Computed values

PBEsol run on trigonal BiTlMgCl6 (P312) finished: cell volume V = 271.8 Å³, number of formula units Z = 1
PBEsol run on tetragonal NbLiO3 (P4mm) (remark: doubtful: the cells may differ in a second way, such as a distortion that only some of them made, so their differences needn't come from the stated change) finished: volume of the unit cell = 62.08 Å³, number of formula units Z = 1, volume per atom = 12.42 Å³
LDA run on InGaS3 (R3c) finished: unit cell volume (hexagonal axes, 30 atoms) = 584.5 Å³
r2SCAN run on monoclinic LaTlK2F8 (P2/m) finished: volume of the conventional unit cell = 193.4 Å³, number of atoms in the cell = 12
r2SCAN+rVV10 run on tetragonal In2NiSc3 (P4/mmm) finished: volume of the conventional unit cell (6 atoms) = 119.0 Å³
SevenNet-0 (machine-learned potential) run on tetragonal VCuRbN2 (P-4m2) finished: cell volume V = 80.75 Å³, number of formula units Z = 1
PBEsol run on tetragonal InRbClBr (P4mm) finished: unit cell volume = 118.6 Å³, number of formula units Z = 1, volume per atom = 29.64 Å³
r2SCAN run on Zr3Co8Zn (R3m) finished: volume of the unit cell (hexagonal axes, Z = 3) = 484.2 Å³
MS2 run on monoclinic Ni2VSi (P2_1/m) finished: conventional cell volume = 90.66 Å³, number of formula units Z = 2
PBEsol run on tetragonal GaMo (I4_1/amd) finished: conventional cell volume = 242.9 Å³, number of atoms in the cell = 16
r2SCAN run on orthorhombic AlB11C3N10 (Aem2) finished: volume of the conventional unit cell = 1110 Å³, number of atoms in the cell = 100
PBEsol run on tetragonal SnGe2SiTe8 (P-4) finished: unit cell volume = 399.2 Å³, number of atoms in the cell = 12
r2SCAN+rVV10 run on trigonal Pb2FeC6P6 (P-3) finished: cell volume = 334.0 Å³, number of formula units Z = 1
r2SCAN run on hexagonal GaTi4GeN2 (P-6m2) finished: volume of the conventional unit cell (Z = 1) = 102.5 Å³
AM05 run on cubic Au (Im-3m) finished: unit-cell volume (2 atoms) = 33.99 Å³
PBE+U run on rhombohedral NbFeCa2O6 (R3) finished: conventional cell volume (hexagonal axes) = 388.5 Å³, number of formula units Z = 3